Computed values

half-Heusler TaFeSb by r²SCAN (remark: signs depend on the cell's orientation) -> Pockels coefficient r41 -1.77 pm/V
CsNi3Ag5 [P6/mmm] by r²SCAN (remark: the magnetic order is undecided) -> net magnetization 0.1 μB/atom